[r²SCAN+rVV10 with HSE06 band edges] tetragonal ZnGeAs2 (110)/tetragonal AlGaAs2 (100) [zincblende (110)] junction (remark: not checked against measurements): barrier height for holes going from the film to the substrate = 0.38 eV, barrier height for electrons going from the substrate to the film = -0.35 eV
[r²SCAN+rVV10 with HSE06 band edges] Pnma GeSe(100) on P63/mmc BaAgP(0001): barrier height for holes going from the film to the substrate = -1.29 eV, barrier height for electrons going from the substrate to the film = -0.69 eV
[r²SCAN+rVV10 with HSE06 band edges] orthorhombic BaAu2P4 (011)/hexagonal InGaO3 (10-10) junction: barrier height for holes going from the film to the substrate = 3.06 eV, barrier height for electrons going from the substrate to the film = 0.53 eV
[r²SCAN+rVV10 with HSE06 band edges] cubic LiI (100)/defect chalcopyrite ZnIn2Se4 (001) junction, coincidence cell 2: barrier height for holes going from the film to the substrate = -0.866 eV, barrier height for electrons going from the substrate to the film = 2.28 eV
[r²SCAN+rVV10 with HSE06 band edges] 4H-CdBr2 (0001) [4H polytype]/cubic AlP (110) junction, coincidence cell 3: barrier height for holes going from the film to the substrate = -1.63 eV, barrier height for electrons going from the substrate to the film = -0.00366 eV
[r²SCAN+rVV10 with HSE06 band edges] trigonal SnS2 (0001)/monoclinic Ba3P14 (10-1) junction: barrier height for holes going from the film to the substrate = -1.02 eV, barrier height for electrons going from the substrate to the film = -1.17 eV
[r²SCAN+rVV10 with HSE06 band edges] rhombohedral Ba2NF (10-14)/L-Mg2NF (001) junction: barrier height for holes going from the film to the substrate = 0.728 eV, barrier height for electrons going from the substrate to the film = -1.11 eV
[r²SCAN+rVV10 with HSE06 band edges] orthorhombic Al4CO4 (110)/orthorhombic AlGaN2 (010) [wurtzite (10-10)] junction: barrier height for holes going from the film to the substrate = 0.56 eV, barrier height for electrons going from the substrate to the film = 1.38 eV
[r²SCAN+rVV10 with HSE06 band edges] cubic GaN (110)/trigonal Si3N4 (10-10) junction: barrier height for holes going from the film to the substrate = 0.43 eV, barrier height for electrons going from the substrate to the film = -2.71 eV [measured: the interface of GaN with Si3N4: valence band offset 0.4 eV (Si3N4's edge is the higher, (0001) face, type II alignment, GaN (0001) surface, photoemission); the interface of GaN with Si3N4 (amorphous): conduction band offset 2.3 eV (Si3N4's edge is the higher, approximate, nominal SiN, LPCVD film)]
[r²SCAN+rVV10 with HSE06 band edges] cubic CaO (100)/monazite-type LaVO4 (010) junction: barrier height for holes going from the film to the substrate = 1.41 eV, barrier height for electrons going from the substrate to the film = 1.60 eV
[r²SCAN+rVV10 with HSE06 band edges] cubic RbBr (100)/scheelite-type HfGeO4 (001) junction: barrier height for holes going from the film to the substrate = 1.31 eV, barrier height for electrons going from the substrate to the film = 0.423 eV
[r²SCAN+rVV10 with HSE06 band edges] monoclinic AlNbO4 (001)/tetragonal Nd2O2Te (101) junction (remark: 4f levels left out): barrier height for holes going from the film to the substrate = -4.37 eV, barrier height for electrons going from the substrate to the film = -1.43 eV
[r²SCAN+rVV10 with HSE06 band edges] cubic BN (100)/monoclinic In2Ge2O7 (010) junction: barrier height for holes going from the film to the substrate = 2.46 eV, barrier height for electrons going from the substrate to the film = 4.38 eV
[r²SCAN+rVV10 with HSE06 band edges] Pnma MoO3(100) on F-43m GaP(100), fit 2: barrier height for holes going from the film to the substrate = -1.63 eV, barrier height for electrons going from the substrate to the film = -0.639 eV
[r²SCAN+rVV10] cubic CuBr (100)/cubic AlP (100) junction, coincidence cell 2 (remark: this method missed its lab check): barrier height for holes going from the film to the substrate = 1.19 eV, barrier height for electrons going from the substrate to the film = 0.18 eV
[r²SCAN+rVV10 with HSE06 band edges] B1 KI (110)/tetragonal BaTe2 (112) junction: barrier height for holes going from the film to the substrate = -2.20 eV, barrier height for electrons going from the substrate to the film = 1.43 eV
[r²SCAN+rVV10 with HSE06 band edges] monoclinic As2Te3 (001)/orthorhombic Ca2Si (001) junction: barrier height for holes going from the film to the substrate = -0.25 eV, barrier height for electrons going from the substrate to the film = -0.26 eV
[r²SCAN+rVV10 with HSE06 band edges] P63mc ZnO(11-20) on I-42m Ag2ZnSnS4(001): barrier height for holes going from the film to the substrate = -0.81 eV, barrier height for electrons going from the substrate to the film = 0.39 eV
[r²SCAN+rVV10 with HSE06 band edges] I41/a CaWO4(001) on P4/mbm RbAlF4(001): barrier height for holes going from the film to the substrate = -1.01 eV, barrier height for electrons going from the substrate to the film = -5.09 eV
[r²SCAN+rVV10 with HSE06 band edges] rhombohedral Ba3W2O9 (11-23)/orthorhombic BiF3 (101) junction: barrier height for holes going from the film to the substrate = 1.64 eV
[r²SCAN+rVV10 with HSE06 band edges] Fm-3m Xe(100) on F-43m GaSb(100), fit 2: barrier height for holes going from the film to the substrate = -3.97 eV, barrier height for electrons going from the substrate to the film = 2.39 eV
[r²SCAN+rVV10 with HSE06 band edges] tetragonal CuAlSe2 (103)/orthorhombic Sr2Sn (100) junction: barrier height for holes going from the film to the substrate = -0.705 eV, barrier height for electrons going from the substrate to the film = 1.08 eV
[r²SCAN+rVV10 with HSE06 band edges] orthorhombic BeSiN2 (010)/tetragonal CuGaSe2 (101) junction: barrier height for holes going from the film to the substrate = -1.72 eV, barrier height for electrons going from the substrate to the film = 3.42 eV
[r²SCAN+rVV10 with HSE06 band edges] spinel ZnRh2O4 (100)/cubic InP (100) junction, coincidence cell 2: barrier height for holes going from the film to the substrate = -0.999 eV, barrier height for electrons going from the substrate to the film = 0.553 eV
[r²SCAN+rVV10 with HSE06 band edges] rhombohedral LaCuO2 (01-12)/hexagonal AlN (10-10) junction: barrier height for holes going from the film to the substrate = 0.27 eV, barrier height for electrons going from the substrate to the film = -1.56 eV
[r²SCAN+rVV10 with HSE06 band edges] tetragonal Bi2O2Te (101)/trigonal La2O3 (01-11) junction: barrier height for holes going from the film to the substrate = 2.32 eV, barrier height for electrons going from the substrate to the film = -2.75 eV
[r²SCAN+rVV10 with HSE06 band edges] tetragonal GeO2 (110)/hexagonal MoS2 (0001) junction: barrier height for holes going from the film to the substrate = -3.75 eV, barrier height for electrons going from the substrate to the film = -1.45 eV
[HSE06] tetragonal CdSnP2 (101)/tetragonal ZnSnP2 (101) junction, coincidence cell 3 (remark: not checked against measurements): barrier height for holes going from the film to the substrate = -0.02 eV, barrier height for electrons going from the substrate to the film = -0.53 eV
[r²SCAN+rVV10 with HSE06 band edges] tetragonal Zr3GeO8 (001)/trigonal CaZn2As2 (0001) junction: barrier height for holes going from the film to the substrate = -4.95 eV, barrier height for electrons going from the substrate to the film = -0.45 eV
[r²SCAN+rVV10 with HSE06 band edges] tetragonal BaO2 (001)/cubic FeS2 (100) junction: barrier height for holes going from the film to the substrate = 0.316 eV, barrier height for electrons going from the substrate to the film = 1.93 eV
[r²SCAN+rVV10] chalcopyrite MgGeAs2 (110)/tetragonal InGaP2 (112) [zincblende (110)] junction (remark: not checked against measurements): barrier height for holes going from the film to the substrate = 0.02 eV, barrier height for electrons going from the substrate to the film = -0.14 eV
[r²SCAN+rVV10] tetragonal AgAlSe2 (110)/tetragonal AlInP2 (100) [zincblende (110)] junction, coincidence cell 2 (remark: this method missed its lab check): barrier height for holes going from the film to the substrate = -0.21 eV, barrier height for electrons going from the substrate to the film = -0.24 eV